{"formula": "Sr2TeBrCl", "sg": "C2/m", "xc": "r2SCAN+rVV10", "hole mass (along b) [m_e]": 0.39, "hole mass (along c) [m_e]": 3.8}